First-principles data

[DFT-r2SCAN] tetragonal Ti₂TaZn₂ [I4/mmm]: unsigned on-site spin magnetic moment (Ti, w/ SOC) = 0.58 Bohr magnetons
[DFT-r2SCAN] monoclinic CaY₂PuN₄ [P2/m]: unsigned on-site spin magnetic moment (Pu, w/ SOC) = 3.48 Bohr magnetons, total spin magnetization with SOC = 3.86 μB per formula unit
[r²SCAN+U] Cs3UCl6 [P21/c]: unsigned on-site spin magnetic moment (U, w/ SOC) = 2.61 Bohr magnetons, total spin magnetization with SOC = 2.90 μB per formula unit
[r²SCAN+rVV10] rhombohedral RbTl₂Cu₂Br₇ [R32]: unsigned on-site spin magnetic moment (Cu, w/ SOC) = 0.45 Bohr magnetons, unsigned on-site spin magnetic moment (Br, w/ SOC) = 0.10 Bohr magnetons, total spin magnetization with SOC = 1.94 μB per formula unit
[r²SCAN+rVV10] rhombohedral UH₂Cl₂ [R-3m]: unsigned on-site spin magnetic moment (U, w/ SOC) = 1.49 Bohr magnetons, total spin magnetization with SOC = 1.91 μB per formula unit
[DFT-r2SCAN] trigonal ScCrPoO₆ [P-31c]: unsigned on-site spin magnetic moment (Cr, w/ SOC) = 2.03 Bohr magnetons
[r²SCAN+rVV10] monoclinic InNpCl₅ [C2/c]: unsigned on-site spin magnetic moment (Np, w/ SOC) = 2.69 Bohr magnetons
[DFT-r2SCAN] MgPt2O6 [P-31m]: unsigned on-site spin magnetic moment (Pt, w/ SOC) = 0.23 Bohr magnetons, unsigned on-site spin magnetic moment (O, w/ SOC) = 0.19 Bohr magnetons, total spin magnetization with SOC = 1.78 μB per formula unit